First-principles data

Li$_{2}$RaP$_{2}$ (space group I4/mmm); r2SCAN shifted to the HSE06 gap; refractive index at long wavelengths 2.83; electronic permittivity 7.99; refractive index at 589 nm 3.35; birefringence at long wavelengths 0.301; birefringence at 589 nm 0.867; onset of direct absorption at 1 per μm 1.64 eV
InP–In$_{0.1875}$Al$_{0.6875}$Ga$_{0.125}$As heterointerface grown on InP(001); HSE06 + SOC; electron barrier from the first layer into the second 0.505 eV; hole barrier from the first layer into the second -0.186 eV; calculated first layer's gap 1.384 eV; calculated second layer's gap 1.703 eV
Ta$_{2}$Ni$_{3}$Zn (space group P6$_{3}$/mmc); DFT-r2SCAN; quadrupole coupling size (Ni) 3.61 MHz; highest NQR line (Ni) 1.99 MHz; field gradient Vzz (Zn) -2.00 ×10²¹ V/m²; field gradient's asymmetry (Zn) 0.00; quadrupole coupling size (Zn) 5.91 MHz; highest NQR line (Zn) 1.77 MHz
C9H6DyN3O7 (space group P-1, No. 2); r2SCAN+rVV10; bulk over shear modulus 2.11; longitudinal sound speed 4.38 km/s; transverse sound speed 2.36 km/s; mean sound speed 2.63 km/s; Debye temperature 363 K; minimum lattice thermal conductivity 1.1 W/(m K)
Sr$_{2}$PdAu$_{3}$ (space group Pmm2); DFT-r2SCAN; calculated band gap 0.00 eV
tetragonal PbTiO$_{3}$, uniaxial strain ε = +1% along [100]; DD-r2SCANH; calculated band gap 3.36 eV
Sc$_{2}$SeS$_{2}$ (space group Immm), conduction electrons; HSE06 + SOC; Seebeck coefficient at 900 K (doping 1e+18 per cm³) -683 μV/K; Seebeck coefficient at 900 K (doping 1e+19 per cm³) -486 μV/K; Seebeck coefficient at 900 K (doping 1e+20 per cm³) -301 μV/K; Seebeck coefficient at 900 K (doping 1e+21 per cm³) -148 μV/K
ε-VO(PO4) (space group Cc); DFT-r2SCAN; vibrational free energy (50 K) 94 meV/atom; vibrational free energy (100 K) 93 meV/atom; vibrational free energy (200 K) 86 meV/atom; vibrational free energy (298 K) 73 meV/atom; vibrational free energy (600 K) 4 meV/atom; vibrational free energy (1000 K) -139 meV/atom
Nb$_{2}$Si (space group I4/mcm), (101) slab, 5.9-Å-thick slab; DFT-PBEsol; surface energy 2.63 J/m2
K$_{2}$NaGaAs$_{2}$ (space group Ibam); r2SCAN+rVV10; electron mass (along c) 0.19 m_e; electron mass (along a) 0.21 m_e; electron mass (along b) 0.23 m_e
Mn3Ir (space group P63/mmc); DFT-r2SCAN; rms displacement at 298 K (Mn, c) 0.077 Å; rms displacement at 298 K (Mn, perpendicular to c) 0.077 Å; rms displacement at 298 K (Ir, c) 0.069 Å; rms displacement at 298 K (Ir, perpendicular to c) 0.071 Å
Cr2MnAuN (space group Pmm2); DFT-r2SCAN; net moment 0.00 μB/atom